Computed values

Hf3CuBi [C2/m]; r²SCAN; partial DOS of Hf 5d states at E_F per eV and Hf atom: 1.01; partial DOS of Cu 3d states at E_F per eV and Cu atom: 0.18; partial DOS of Bi 6s states at E_F per eV and Bi atom: 0.011; partial DOS of Bi 6p states at E_F per eV and Bi atom: 0.14
Rb3KS2 [P-4m2, tetragonal]; r²SCAN; non-SOC r2SCAN band gap: 2.42 eV
KAgZrSeS2 [P21/m, monoclinic]; r²SCAN; per-atom electron population of the occupied K(3p) states: 6.0; DOS-weighted average of E − E_VBM over occupied K 3p states: -14.20 eV; per-atom electron population of the occupied Ag(4d) states: 9.8; DOS-weighted average of E − E_VBM over occupied Ag 4d states: -4.46 eV; per-atom electron population of the occupied Zr(4d) states: 2.6; per-atom electron population of the occupied Se(4p) states: 4.8
LaIrAl3 [I4mm]; r²SCAN; lowest optical-branch frequency at the BZ center (negative for an imaginary mode): 72.55 cm-1
AgMg2WO6 [P1]; r2SCAN + SOC; magnetic polarization J (spin only): 0.10 T
m-ZrO2, Sc_{Zr}-Mg_{Zr}; PBE0 (remark: the host may rearrange around Mg_Zr–Sc_Zr(0)); transition level ε(0/-) measured from the VBM: 1.59 eV
FeCo6Rh [Amm2, orthorhombic]; r²SCAN; spontaneous magnetization: 1.91 T; spin polarization P at the Fermi energy: -52 %
C9H11FN2O3 [P-1, triclinic]; r2SCAN+rVV10; average electron effective mass: 2.60 mₑ
ScInN2 [P-421m, tetragonal], (2,2) superlattice; GGA-PBEsol; atomic volume: 15.4 Å3/atom
Nb4AsP3 [C2], -0.75% biaxial strain in the (001) plane; optB88-vdW; average DOS within approximately ±0.2 eV of the Fermi level: 0.125 states/eV per atom
K2AgRhH6 [P-3m1]; GGA-PBEsol; shear modulus (VRH average): 11.80 GPa; Young's modulus (Voigt–Reuss–Hill average): 30.36 GPa; single-crystal elastic constant C11: 36.10 GPa; single-crystal elastic constant C12: 11.37 GPa; single-crystal elastic constant C13: 0.73 GPa
MgAgSe2O6 [C2/m, monoclinic]; r²SCAN; atomic volume: 14.7 Å3/atom